Simulation summary

- Y3BiS6 [P21/m]: evGW0 from r2SCAN minimum direct band gap (evGW0) 3.09 eV